DFT results

crystal	space group	system	theory	remark	result
AuInGa	P4/nmm, No. 129	-	r2SCAN	-	absorption of a small sphere in water (400 to 700 nm) 8.8 μm²/μm³; absorption of a small sphere in water (700 to 1350 nm) 3.8 μm²/μm³
SrPdCuAs2	P4/nmm	-	r2SCAN	-	formation energy -0.72 eV/atom
Ti<sub>3</sub>Ga	Pmmn, No. 59	-	r2SCAN	-	elastic constant (C11) 237 GPa; elastic constant (C12) 60.5 GPa; elastic constant (C13) 71.2 GPa; elastic constant (C22) 241 GPa; elastic constant (C23) 67.3 GPa; elastic constant (C33) 213 GPa
chalcopyrite ZnSiP2	I-42d	(102) surface	r2SCAN	-	surface energy 1.01 J/m2
SiC<sub>2</sub>N<sub>4</sub>(110) (Pn-3m)/KTaO<sub>3</sub>(110) (Pm-3m) heterostructure	-	-	r2SCAN+rVV10 with HSE06 band edges	-	valence offset (film less substrate) 0.164 eV; conduction offset (film less substrate) 2.30 eV
Pt<sub>5</sub>CdP	P4/mmm, No. 123	(112) surface plane	r2SCAN	-	surface energy 1.46 J/m2
Zn<sub>2</sub>HgS<sub>3</sub>	I2<sub>1</sub>2<sub>1</sub>2<sub>1</sub>, No. 24	-	PBEsol	doubtful: the gap is so narrow that the bands may be inverted	hole mass (harmonic mean over directions) 0.382 m_e
Tl<sub>3</sub>CaCd<sub>2</sub>F<sub>9</sub>	P-3m1, No. 164	-	r2SCAN	-	electron mass (in the ab plane) 0.57 m_e; electron mass (along c) 0.53 m_e
a-Ni<sub>68</sub>Ti<sub>12</sub>Ta<sub>11</sub>N<sub>9</sub>	-	-	r2SCAN	a learned potential made the glass	density 9.52 g/cm³
C<sub>6</sub>H<sub>8</sub>N<sub>2</sub>NiO<sub>4</sub>S	Cmcm, No. 63	-	r2SCAN+rVV10	-	energy above hull 160 meV/atom; cohesive energy 4.78 eV/atom; density 2.34 g/cm³
RaSrBiI	R3m, No. 160	-	r2SCAN+rVV10	-	quadrupole coupling size (I) 97.0 MHz; highest NQR line (I) 29.1 MHz
LiBaCeO<sub>3</sub>	Cmcm, No. 63	-	r2SCAN+U	-	energy above hull 18 meV/atom; density 5.73 g/cm³